DFT results

Q: What does SG4 give for NiGe2 (space group Pnnm)?
A: The unit cell volume is 90.01 Å³ and the number of formula units Z is 2.

Task: estimate the DFT (PBEsol) result for Al8PAs3Sb4 (space group R3m).
Answer: conventional cell volume (hexagonal axes, 48 atoms) 1228 Å³

Task: estimate the r²SCAN+U result for VGa2KO6 (space group I41/a).
Answer: volume of the unit cell 2669 Å³ and number of atoms in the cell 160

Task: estimate the Stillinger-Weber (force field) result for HgZn7Se7Te (space group P3m1).
Answer: cell volume V 386.7 Å³ and number of formula units Z 1

Task: estimate the DFT (r2SCAN) result for TiLiNO (space group Pmmn).
Answer: cell volume 72.70 Å³ and number of formula units Z 2

Q: What does DFT (r2SCAN) give for ZnSc2Mg (space group P4/mmm)?
A: The cell volume is 83.70 Å³ and the number of atoms in the cell is 4.

Q: What does SevenNet-l3i5 (machine-learned potential) give for ZrHf3O8 (space group P1)?
A: The unit-cell volume is 141.9 Å³ and the number of formula units Z is 1.

Task: estimate the PET-OMat-S (machine-learned potential) result for rock-salt GdP.
Answer: conventional cell volume (8 atoms) 189.1 Å³ and volume per atom 23.63 Å³

Q: What does DFT (r2SCAN) give for Zn4TeS3 (space group I-42m)?
A: The volume of the unit cell (16 atoms) is 345.4 Å³.

Task: estimate the DFT (r2SCAN) result for SrFe2As2 (space group I4/mmm).
Answer: unit cell volume 199.9 Å³ and number of atoms in the cell 10

Task: estimate the PET-MAD-S 1.6 (machine-learned potential) result for Zn2C (space group Pnnm).
Answer: unit-cell volume (6 atoms) 74.16 Å³

Task: estimate the DFT (PBE) result for Ni2V3Si (space group Fd-3m).
Answer: unit cell volume (96 atoms) 1200 Å³ and volume per atom 12.50 Å³